1. MgAl2Te4 (C2): HSE06 unit cell volume (14 atoms) 458.3 Å³
2. orthorhombic PbThTe3 (No. 62): r2SCAN+rVV10 unit cell volume 689.6 Å³, number of formula units Z 4, volume per atom 34.48 Å³
3. fcc iridium (No. 225): LDA unit cell volume 55.01 Å³, number of atoms in the cell 4, volume per atom 13.75 Å³
4. monoclinic CaSnAs2O8 (No. 12): r2SCAN unit cell volume (24 atoms) 325.2 Å³
5. hexagonal KMgSb (No. 186): PET-OMat-S (machine-learned potential) unit cell volume 242.0 Å³, number of atoms in the cell 6
6. tetragonal LiCuAl2Se4 (No. 82): r2SCANh unit cell volume 355.0 Å³, number of formula units Z 2
7. tetragonal HfZrN2 (No. 123): PBE unit cell volume 47.55 Å³, number of formula units Z 1
8. orthorhombic MgInAlO4 (No. 74): HSE06 unit cell volume 310.5 Å³, number of formula units Z 4
9. Fe3(OH)Cl5 (Cm): r2SCAN+rVV10 unit cell volume 360.0 Å³, number of atoms in the cell 20, volume per atom 18.00 Å³
10. Mg2AlIn3S8 (R-3m): PET-OMAD-S (machine-learned potential) unit cell volume (hexagonal axes) 895.6 Å³, number of formula units Z 3, volume per atom 21.32 Å³
11. monoclinic In4BAs3Sb2 (No. 8): r2SCAN unit cell volume (20 atoms) 547.5 Å³
12. monoclinic SiSn (No. 8): PBEsol unit cell volume 318.9 Å³, number of formula units Z 6
13. rhombohedral Hf3Ge3N8 (No. 146): PBE unit cell volume (hexagonal axes) 572.1 Å³, number of atoms in the cell 42
14. monoclinic MnPuO4(OH)2 (No. 8): r2SCAN unit cell volume 216.8 Å³, number of formula units Z 2, volume per atom 10.84 Å³
15. CdI2-type titanium(II) bromide: HSE06+D3 unit cell volume 75.81 Å³, number of atoms in the cell 3
16. B2 NbRu (Pm-3m): MACE-MPA-0 (machine-learned potential) unit cell volume 32.27 Å³, number of atoms in the cell 2, volume per atom 16.14 Å³
17. orthorhombic palladium(II) iodate (Pd(IO3)2) (No. 61): LAK unit cell volume (Z = 4) 564.8 Å³
18. monoclinic Cs3Ag2 (No. 12): PBEsol unit cell volume (Z = 4) 1437 Å³
19. V7Co (I4/mmm): r2SCAN unit cell volume (16 atoms) 204.3 Å³
20. inverse Heusler Mn2CoSi (No. 216): PET-OMat-S (machine-learned potential) unit cell volume (16 atoms) 178.4 Å³, volume per atom 11.15 Å³
21. orthorhombic RhPtAl2 (No. 47): PBEsol unit cell volume (4 atoms) 54.90 Å³
22. orthorhombic ZrV2C2 (No. 71): r2SCAN+SOC unit cell volume (10 atoms) 123.2 Å³
23. rhombohedral Ag5In (No. 155): HSE06 unit cell volume (hexagonal axes) 329.8 Å³, number of formula units Z 3
24. trigonal Hf2SnO6 (No. 164): SevenNet-0+D3(BJ) (machine-learned potential) unit cell volume 98.74 Å³, number of atoms in the cell 9, volume per atom 10.97 Å³
25. YPaO4 (I41/amd): r2SCAN unit cell volume (24 atoms) 308.6 Å³
26. Cd5STe4 (R3m): PBEsol unit cell volume (hexagonal axes, 30 atoms) 964.7 Å³, volume per atom 32.16 Å³
27. tetragonal MgFe2Pd9 (No. 123): EAM (force field) unit cell volume 176.3 Å³, number of atoms in the cell 12
28. rhombohedral Ti4VCN4 (No. 160): GFN1-xTB (tight binding) unit cell volume (hexagonal axes) 263.9 Å³, number of formula units Z 3, volume per atom 8.796 Å³
29. trigonal PbZn3Se3Te (No. 156): BEEF-vdW unit cell volume 230.5 Å³, number of atoms in the cell 8, volume per atom 28.81 Å³
30. rhombohedral BaSrNH (No. 160): r2SCAN+rVV10 unit cell volume (hexagonal axes) 507.6 Å³, number of formula units Z 6
31. Ag3Hg2In3Te2Se6 (P1): HSE06 unit cell volume (Z = 1) 479.5 Å³
32. hexagonal TiPd7 (No. 187): EAM (force field) unit cell volume (8 atoms) 122.4 Å³